As$_{3}$Ba$_{2}$Cd$_{2}$ (C2/m, monoclinic) by r2SCAN with spin–orbit coupling (remark: The undoped crystal's own electrons and holes change the coefficient by 10 μV/K or more up to 10¹⁹ per cm³ at 600 K and up to 10¹⁹ at 900 K, and the second set's often at heavier doping and lower temperature too. Those values, of which some even have their sign reversed, hang on the gap, and on giving electrons and holes the same relaxation time. r2SCAN usually makes a gap too narrow. HSE06 gives these bands a gap of 0.65 eV) → undoped conductivity over relaxation time (best conducting, 300 K) 0.0051 ×10¹⁸ per Ω m s, undoped conductivity over relaxation time (best conducting, 600 K) 0.36 ×10¹⁸ per Ω m s, undoped conductivity over relaxation time (best conducting, 900 K) 1.7 ×10¹⁸ per Ω m s, undoped conductivity over relaxation time (second, 300 K) 0.0033 ×10¹⁸ per Ω m s, undoped conductivity over relaxation time (second, 600 K) 0.22 ×10¹⁸ per Ω m s, undoped conductivity over relaxation time (second, 900 K) 1.0 ×10¹⁸ per Ω m s
CdGaNO (Pca2$_{1}$, orthorhombic) by r2SCAN with spin–orbit coupling (remark: The undoped crystal's own electrons and holes change the coefficient by 10 μV/K or more up to 10¹⁸ per cm³ at 900 K, and the second set's often at heavier doping and lower temperature too. Those values hang on the gap, and on giving electrons and holes the same relaxation time. r2SCAN usually makes a gap too narrow. HSE06 gives these bands a gap of 1.64 eV) → undoped conductivity over relaxation time (a, 600 K) 0.0016 ×10¹⁸ per Ω m s, undoped conductivity over relaxation time (a, 900 K) 0.047 ×10¹⁸ per Ω m s, undoped conductivity over relaxation time (b, 600 K) 0.0013 ×10¹⁸ per Ω m s, undoped conductivity over relaxation time (b, 900 K) 0.039 ×10¹⁸ per Ω m s, undoped conductivity over relaxation time (c, 600 K) 0.0015 ×10¹⁸ per Ω m s, undoped conductivity over relaxation time (c, 900 K) 0.042 ×10¹⁸ per Ω m s
Ag$_{2}$BaS$_{2}$Se$_{2}$Si (C2, monoclinic) by HSE06 with spin–orbit coupling → undoped conductivity over relaxation time (best conducting, 900 K) 0.00020 ×10¹⁸ per Ω m s, undoped conductivity over relaxation time (second, 900 K) 0.00015 ×10¹⁸ per Ω m s, undoped conductivity over relaxation time (third, 900 K) 0.00010 ×10¹⁸ per Ω m s
GaGeTe (R$\bar{3}$m, rhombohedral) by HSE06 with spin–orbit coupling → undoped conductivity over relaxation time (600 K) 0.0028 ×10¹⁸ per Ω m s, undoped conductivity over relaxation time (900 K) 0.067 ×10¹⁸ per Ω m s
Li2CeN2 (P-3m1) by r2SCAN with spin–orbit coupling (remark: The undoped crystal's own electrons and holes change the coefficient by 10 μV/K or more up to 10¹⁸ per cm³ at 900 K, and the second set's often at heavier doping and lower temperature too. Those values hang on the gap, and on giving electrons and holes the same relaxation time. r2SCAN usually makes a gap too narrow. HSE06 gives these bands a gap of 2.68 eV) → undoped conductivity over relaxation time (900 K) 0.0043 ×10¹⁸ per Ω m s
As2Te2S (R-3m) by HSE06 with spin–orbit coupling → undoped conductivity over relaxation time (a, 600 K) 0.0040 ×10¹⁸ per Ω m s, undoped conductivity over relaxation time (a, 900 K) 0.11 ×10¹⁸ per Ω m s, undoped conductivity over relaxation time (c, 600 K) 0.0012 ×10¹⁸ per Ω m s, undoped conductivity over relaxation time (c, 900 K) 0.034 ×10¹⁸ per Ω m s
TeSe3O (P1) by HSE06 with spin–orbit coupling → undoped conductivity over relaxation time (best conducting, 900 K) 0.00029 ×10¹⁸ per Ω m s, undoped conductivity over relaxation time (second, 900 K) 0.00018 ×10¹⁸ per Ω m s, undoped conductivity over relaxation time (third, 900 K) 0.00012 ×10¹⁸ per Ω m s
La2AuP2O (C2/m) by HSE06 with spin–orbit coupling → undoped conductivity over relaxation time (best conducting, 300 K) 0.14 ×10¹⁸ per Ω m s, undoped conductivity over relaxation time (best conducting, 600 K) 1.8 ×10¹⁸ per Ω m s, undoped conductivity over relaxation time (best conducting, 900 K) 5.2 ×10¹⁸ per Ω m s, undoped conductivity over relaxation time (second, 300 K) 0.087 ×10¹⁸ per Ω m s, undoped conductivity over relaxation time (second, 600 K) 1.5 ×10¹⁸ per Ω m s, undoped conductivity over relaxation time (second, 900 K) 4.8 ×10¹⁸ per Ω m s
parkerite-type Bi$_{2}$Rh$_{3}$S$_{2}$ by r2SCAN with spin–orbit coupling (remark: The undoped crystal's own electrons and holes change the coefficient by 10 μV/K or more up to 10²¹ per cm³ at 300 K, up to 10²¹ at 600 K and up to 10²¹ at 900 K, and the second set's often at heavier doping and lower temperature too. Those values, of which some even have their sign reversed, hang on the overlap, and on giving electrons and holes the same relaxation time. r2SCAN can close a real gap) → undoped conductivity over relaxation time (third, 300 K) 55 ×10¹⁸ per Ω m s, undoped conductivity over relaxation time (third, 600 K) 54 ×10¹⁸ per Ω m s, undoped conductivity over relaxation time (third, 900 K) 53 ×10¹⁸ per Ω m s
LaNb7O12 (P21/c) by r2SCAN with spin–orbit coupling (remark: The undoped crystal's own electrons and holes change the coefficient by 10 μV/K or more up to 10¹⁹ per cm³ at 600 K and up to 10²⁰ at 900 K, and the second set's often at heavier doping and lower temperature too. Those values hang on the gap, and on giving electrons and holes the same relaxation time. r2SCAN usually makes a gap too narrow. In the DFT code and without spin-orbit coupling, HSE06 gives these bands a gap of 1.21 eV) → undoped conductivity over relaxation time (300 K) 2.1e-05 ×10¹⁸ per Ω m s, undoped conductivity over relaxation time (600 K) 0.015 ×10¹⁸ per Ω m s, undoped conductivity over relaxation time (900 K) 0.14 ×10¹⁸ per Ω m s
Cd$_{4}$MgO$_{5}$ (I4/m, tetragonal) by r2SCAN with spin–orbit coupling (remark: The undoped crystal's own electrons and holes change the coefficient by 10 μV/K or more up to 10¹⁹ per cm³ at 600 K and up to 10²⁰ at 900 K, and the second set's often at heavier doping and lower temperature too. Those values, of which some even have their sign reversed, hang on the gap, and on giving electrons and holes the same relaxation time. r2SCAN usually makes a gap too narrow. HSE06 gives these bands a gap of 1.33 eV) → undoped conductivity over relaxation time (600 K) 0.078 ×10¹⁸ per Ω m s, undoped conductivity over relaxation time (900 K) 0.70 ×10¹⁸ per Ω m s
Cs$_{2}$I$_{6}$Pd (Fm$\bar{3}$m, cubic) by r2SCAN with spin–orbit coupling (remark: The undoped crystal's own electrons and holes change the coefficient by 10 μV/K or more up to 10²⁰ per cm³ at 300 K, up to 10²⁰ at 600 K and up to 10²¹ at 900 K, and the second set's often at heavier doping and lower temperature too. Those values, of which some even have their sign reversed, hang on the gap, and on giving electrons and holes the same relaxation time. r2SCAN usually makes a gap too narrow. HSE06 gives these bands a gap of 0.40 eV) → undoped conductivity over relaxation time (300 K) 1.4 ×10¹⁸ per Ω m s, undoped conductivity over relaxation time (600 K) 5.6 ×10¹⁸ per Ω m s, undoped conductivity over relaxation time (900 K) 11 ×10¹⁸ per Ω m s
AuInO$_{2}$ (R$\bar{3}$m, rhombohedral) by HSE06 with spin–orbit coupling → undoped conductivity over relaxation time (a, 600 K) 0.0013 ×10¹⁸ per Ω m s, undoped conductivity over relaxation time (a, 900 K) 0.050 ×10¹⁸ per Ω m s, undoped conductivity over relaxation time (c, 600 K) 0.00074 ×10¹⁸ per Ω m s, undoped conductivity over relaxation time (c, 900 K) 0.030 ×10¹⁸ per Ω m s
AsSbSe$_{3}$ (P2$_{1}$/m, monoclinic) by HSE06 with spin–orbit coupling → undoped conductivity over relaxation time (third, 300 K) 5.9e-05 ×10¹⁸ per Ω m s, undoped conductivity over relaxation time (third, 600 K) 0.029 ×10¹⁸ per Ω m s, undoped conductivity over relaxation time (third, 900 K) 0.30 ×10¹⁸ per Ω m s
As$_{2}$Rh (P2$_{1}$/c, monoclinic) by HSE06 with spin–orbit coupling → undoped conductivity over relaxation time (best conducting, 600 K) 0.026 ×10¹⁸ per Ω m s, undoped conductivity over relaxation time (best conducting, 900 K) 0.48 ×10¹⁸ per Ω m s, undoped conductivity over relaxation time (second, 600 K) 0.017 ×10¹⁸ per Ω m s, undoped conductivity over relaxation time (second, 900 K) 0.36 ×10¹⁸ per Ω m s, undoped conductivity over relaxation time (third, 600 K) 0.013 ×10¹⁸ per Ω m s, undoped conductivity over relaxation time (third, 900 K) 0.28 ×10¹⁸ per Ω m s
cubic double perovskite BaBiO$_{3}$ by r2SCAN with spin–orbit coupling (remark: The undoped crystal's own electrons and holes change the coefficient by 10 μV/K or more up to 10²⁰ per cm³ at 300 K, up to 10²¹ at 600 K and up to 10²¹ at 900 K, and the second set's often at heavier doping and lower temperature too. Those values, of which some even have their sign reversed, hang on the overlap, and on giving electrons and holes the same relaxation time. r2SCAN can close a real gap. HSE06 gives these bands a gap of 0.26 eV) → undoped conductivity over relaxation time (300 K) 13 ×10¹⁸ per Ω m s, undoped conductivity over relaxation time (600 K) 22 ×10¹⁸ per Ω m s, undoped conductivity over relaxation time (900 K) 31 ×10¹⁸ per Ω m s